Computed values

* LaNi12B6 (Cmc21): r2SCAN La 5d PDOS per atom integrated over occupied states 2.1, E_F-referenced center of mass of the occupied La 5d partial DOS -3.16 eV, La 4f PDOS per atom integrated over occupied states 0.2, E_F-referenced center of mass of the occupied La 4f partial DOS -2.18 eV, Ni 3d PDOS per atom integrated over occupied states 8.8, E_F-referenced center of mass of the occupied Ni 3d partial DOS -2.40 eV
* RbYP2O7 (No. 14): r2SCAN O 2p PDOS per atom integrated over occupied states 5.0, VBM-referenced center of mass of the occupied O 2p partial DOS -2.51 eV
* Ir6CuGa5 (Cmmm): r2SCAN Ir 5d PDOS per atom integrated over occupied states 8.1, E_F-referenced center of mass of the occupied Ir 5d partial DOS -3.26 eV, Cu 3d PDOS per atom integrated over occupied states 9.7, E_F-referenced center of mass of the occupied Cu 3d partial DOS -2.60 eV, Ga 4s PDOS per atom integrated over occupied states 1.0, E_F-referenced center of mass of the occupied Ga 4s partial DOS -8.46 eV
* Sr2AgSi (No. 160): r2SCAN+rVV10 Ag 4d PDOS per atom integrated over occupied states 9.8, E_F-referenced center of mass of the occupied Ag 4d partial DOS -5.39 eV, Si 3p PDOS per atom integrated over occupied states 4.0, E_F-referenced center of mass of the occupied Si 3p partial DOS -1.90 eV
* Pu2ZnSi3 (Fmmm): r2SCAN Si 3p PDOS per atom integrated over occupied states 2.8, E_F-referenced center of mass of the occupied Si 3p partial DOS -3.52 eV
* N-Nb2O5 (C2/m): r2SCAN Nb 4d PDOS per atom integrated over occupied states 2.5, VBM-referenced center of mass of the occupied Nb 4d partial DOS -3.87 eV, O 2p PDOS per atom integrated over occupied states 4.8, VBM-referenced center of mass of the occupied O 2p partial DOS -2.64 eV
* La4NiGa3 (Pmm2): r2SCAN La 5d PDOS per atom integrated over occupied states 2.1, E_F-referenced center of mass of the occupied La 5d partial DOS -1.46 eV, La 4f PDOS per atom integrated over occupied states 0.1, E_F-referenced center of mass of the occupied La 4f partial DOS -1.03 eV, Ni 3d PDOS per atom integrated over occupied states 8.8, E_F-referenced center of mass of the occupied Ni 3d partial DOS -1.78 eV
* La3AuIn3Ge2 (No. 189): r2SCAN In 5s PDOS per atom integrated over occupied states 1.2, E_F-referenced center of mass of the occupied In 5s partial DOS -5.77 eV, In 5p PDOS per atom integrated over occupied states 2.0, E_F-referenced center of mass of the occupied In 5p partial DOS -3.06 eV, Ge 4s PDOS per atom integrated over occupied states 1.4, E_F-referenced center of mass of the occupied Ge 4s partial DOS -8.46 eV
* La2N2Se (No. 15): r2SCAN La 5d PDOS per atom integrated over occupied states 1.6, VBM-referenced center of mass of the occupied La 5d partial DOS -3.44 eV, La 4f PDOS per atom integrated over occupied states 0.3, VBM-referenced center of mass of the occupied La 4f partial DOS -2.16 eV, N 2p PDOS per atom integrated over occupied states 3.5, VBM-referenced center of mass of the occupied N 2p partial DOS -4.48 eV
* Cs3AcAs2O6 (No. 164): r2SCAN Cs 5p PDOS per atom integrated over occupied states 5.9, VBM-referenced center of mass of the occupied Cs 5p partial DOS -7.68 eV, Ac 6d PDOS per atom integrated over occupied states 1.3, VBM-referenced center of mass of the occupied Ac 6d partial DOS -3.48 eV, Ac 5f PDOS per atom integrated over occupied states 0.5, VBM-referenced center of mass of the occupied Ac 5f partial DOS -2.69 eV
* K3PO4·7H2O (P21): r2SCAN O 2p PDOS per atom integrated over occupied states 5.1, VBM-referenced center of mass of the occupied O 2p partial DOS -2.98 eV
* Hg(AsF6)Br (P1): r2SCAN+rVV10 Br 4p PDOS per atom integrated over occupied states 5.3, VBM-referenced center of mass of the occupied Br 4p partial DOS -0.96 eV, F 2p PDOS per atom integrated over occupied states 5.5, VBM-referenced center of mass of the occupied F 2p partial DOS -3.49 eV
* CaPd4AlSn2 (R-3m): r2SCAN Sn 5p PDOS per atom integrated over occupied states 2.9, E_F-referenced center of mass of the occupied Sn 5p partial DOS -3.31 eV
* Zr4Ta2In3N3 (C2/c): r2SCAN In 5p PDOS per atom integrated over occupied states 2.2, E_F-referenced center of mass of the occupied In 5p partial DOS -3.28 eV, N 2p PDOS per atom integrated over occupied states 4.0, E_F-referenced center of mass of the occupied N 2p partial DOS -6.15 eV
* AmOBr (No. 129): r2SCAN Br 4p PDOS per atom integrated over occupied states 5.3, E_F-referenced center of mass of the occupied Br 4p partial DOS -3.06 eV
* Tb2Pd2Pb (No. 127): r2SCAN Tb 5d PDOS per atom integrated over occupied states 2.0, E_F-referenced center of mass of the occupied Tb 5d partial DOS -2.54 eV, Pd 4d PDOS per atom integrated over occupied states 9.3, E_F-referenced center of mass of the occupied Pd 4d partial DOS -3.44 eV, Pb 6s PDOS per atom integrated over occupied states 1.5, E_F-referenced center of mass of the occupied Pb 6s partial DOS -8.93 eV